Calculated properties

Task: estimate the r2SCAN result for Sr3Al2Ge4 in No. 12.
Answer: shear modulus μ 37 GPa and Young's modulus 89 GPa

Task: estimate the r2SCAN result for CaMgPt in No. 62.
Answer: rms vibrational amplitude of Pt in the a direction at 298 K 0.093 Å, √⟨u_b²⟩ of Pt at 298 K 0.092 Å and root-mean-square displacement of platinum along the c axis at 298 K 0.096 Å

Task: estimate the r2SCAN+rVV10 result for Rb4ZrS4 in No. 137.
Answer: mean Bader effective charge Q_B of Rb 0.81 e, mean Bader effective charge Q_B of Zr 2.03 e and mean Bader effective charge Q_B of S -1.32 e

Task: estimate the r2SCAN with HSE06 band edges result for Zn on La's site in La2ZnPdO6 in P21/c.
Answer: number of unpaired electrons (q = +1) 0.00, number of unpaired electrons (q = 0) 1 and number of unpaired electrons (q = -1) 0.00

Q: What does r2SCAN give for YRh2Pd3 in No. 65?
A: The small-sphere absorption in water over the 400–700 nm range is 15 μm²/μm³ and the small-sphere absorption in water over the 700–1350 nm range is 3.8 μm²/μm³.

Q: What does r2SCAN give for BaPbGa2Al2Se8 in No. 89?
A: The E_form is -1.1 eV per atom.

Task: estimate the r2SCAN+rVV10 result for SrNiBi3 in No. 31.
Answer: zz component of the Sr electric-field-gradient tensor in its principal axis system 2.88 ×10²¹ V/m², EFG asymmetry (Sr) 0.79, magnitude of the Sr quadrupole coupling constant 21.3 MHz, frequency of the uppermost Sr NQR line 3.36 MHz, zz component of the Ni electric-field-gradient tensor in its principal axis system -2.92 ×10²¹ V/m² and EFG asymmetry (Ni) 0.04

Task: estimate the r2SCAN result for Cu2IrGa in No. 123.
Answer: Im ε_inter at ħω = 3 eV 14 and Im ε_inter at ħω = 5 eV 6.6

Task: estimate the r2SCAN+U result for YUCl6 in No. 148.
Answer: volume per atom 30 Å^3/atom

Q: What does r2SCAN give for BaWN3 in No. 14?
A: The electron effective mass for density of states calculations is 3.3 mₑ, the electron effective density of states (Nc) at room temperature is 1.5e+20 cm⁻³, the energy offset of the second conduction band from the first is 0.00 eV, the effective hole mass is 1.3 mₑ, the effective hole mass for density of states calculations is 3.8 mₑ and the valence band effective density of states N_v at room temperature is 1.8e+20 cm⁻³.

Task: estimate the PBEsol result for Pr2CuN3 in Immm.
Answer: net magnetic moment μ 0.5 μB/atom

Q: What does r2SCAN+rVV10 with HSE06 band edges give for Pm-3m BaZrO3(100) on P63/mmc InGaO3(11-20)?
A: The valence band lineup (BaZrO3 measured from InGaO3) is -0.419 eV and the conduction band lineup (BaZrO3 measured from InGaO3) is 0.963 eV.

Task: estimate the r2SCAN result for a neutral Se vacancy in YAsSe in Pnma (Se-rich).
Answer: formation energy without structural relaxation 4.45 eV and change in total magnetic moment 0.0 Bohr magnetons

Task: estimate the HSE06 result for BaSc2(SeO3)4 in No. 2.
Answer: calculated minimum direct band gap 5.64 eV and calculated electronic band gap E_g with SOC included 5.63 eV

Task: estimate the r2SCAN result for D022 TaGa3.
Answer: plasma frequency 2.33 eV, RMS Fermi velocity 4.47 ×10⁵ m/s, interconnect figure of merit ρλ 45.6 ×10⁻¹⁶ Ω m², lowest plasma frequency ω_p 2.30 eV, maximum plasma energy ħω_p 2.39 eV and ρ × λ (best axis) 39.6 ×10⁻¹⁶ Ω m²

Q: What does r2SCAN give for Ca5Zn2 in No. 15?
A: The plasma frequency is 2.67 eV, the RMS Fermi velocity is 3.13 ×10⁵ m/s, the interconnect figure of merit ρλ is 23.5 ×10⁻¹⁶ Ω m², the lowest plasma frequency ω_p is 2.30 eV, the maximum plasma energy ħω_p is 3.02 eV and the ρ × λ (best axis) is 19.5 ×10⁻¹⁶ Ω m².